DFT results

SrCa<sub>2</sub>Au<sub>4</sub> (Immm) was studied in r²SCAN, where its elastic constant (C11) equals 64.2 GPa, its elastic constant (C12) equals 43.9 GPa, its elastic constant (C13) equals 32.0 GPa, its elastic constant (C22) equals 87.0 GPa, its elastic constant (C23) equals 56.3 GPa and its elastic constant (C33) equals 103 GPa.
Ti<sub>3</sub>Co<sub>4</sub>Ge<sub>2</sub>Si<sub>2</sub> (Immm) was studied in r²SCAN, where its elastic constant (C11) equals 276 GPa, its elastic constant (C12) equals 126 GPa, its elastic constant (C13) equals 89.3 GPa, its elastic constant (C22) equals 311 GPa, its elastic constant (C23) equals 101 GPa and its elastic constant (C33) equals 344 GPa.
Within r²SCAN, La<sub>2</sub>Mg<sub>3</sub>Zn<sub>2</sub> (C2/m) is found to have an elastic constant (C11) of 59.4 GPa, an elastic constant (C12) of 42.6 GPa, an elastic constant (C13) of 25.6 GPa, an elastic constant (C22) of 75.5 GPa, an elastic constant (C23) of 19.3 GPa and an elastic constant (C33) of 90.6 GPa.
Ca<sub>5</sub>TaN<sub>4</sub>F<sub>2</sub> (Amm2) was studied in r²SCAN, where its elastic constant (C44) equals 25.0 GPa, its elastic constant (C55) equals 22.2 GPa and its elastic constant (C66) equals 37.9 GPa.
HfZrMnCu (F-43m) was studied in r²SCAN, where its elastic constant (C11) equals 217 GPa, its elastic constant (C12) equals 119 GPa and its elastic constant (C44) equals 58.8 GPa.
Within r²SCAN+U, Fe<sub>3</sub>TiSn<sub>2</sub>(PO<sub>4</sub>)<sub>6</sub> (R3) is found to have an elastic constant (C11) of 112 GPa, an elastic constant (C12) of -2.5 GPa, an elastic constant (C13) of 57.7 GPa, an elastic constant (C33) of 178 GPa, an elastic constant (C44) of 40.7 GPa and an elastic constant (C14) of -2.1 GPa.
Ag<sub>6</sub>SeF<sub>12</sub> (R-3) was studied in r²SCAN, where its elastic constant (C15) equals -1.8 GPa.
La<sub>6</sub>C<sub>2</sub>NF<sub>3</sub> (C2/m) was studied in r²SCAN, where its elastic constant (C46) equals 13.5 GPa.
Within r²SCAN, KCuNpS<sub>3</sub> (Cmcm) is found to have an elastic constant (C11) of 103 GPa, an elastic constant (C12) of 18.1 GPa, an elastic constant (C13) of 15.4 GPa, an elastic constant (C22) of 39.5 GPa, an elastic constant (C23) of 15.9 GPa and an elastic constant (C33) of 124 GPa.
Within r²SCAN, Hf2S (P-3m1) is found to have an elastic constant (C11) of 219 GPa, an elastic constant (C12) of 93.2 GPa, an elastic constant (C13) of 101 GPa, an elastic constant (C33) of 221 GPa, an elastic constant (C44) of 100 GPa and an elastic constant (C14) of -40.8 GPa.
PbCu<sub>2</sub>O<sub>2</sub> (C2/c) was studied in r²SCAN, where its elastic constant (C44) equals 22.9 GPa, its elastic constant (C55) equals 25.1 GPa, its elastic constant (C66) equals 18.0 GPa, its elastic constant (C15) equals -21.0 GPa, its elastic constant (C25) equals -13.2 GPa and its elastic constant (C35) equals -8.2 GPa.
Within r²SCAN+rVV10, C14H12O5S (P-1) is found to have an elastic constant (C24) of -0.8 GPa, an elastic constant (C25) of 2.3 GPa, an elastic constant (C26) of -1.0 GPa, an elastic constant (C34) of -1.8 GPa, an elastic constant (C35) of -1.8 GPa and an elastic constant (C36) of 0.3 GPa.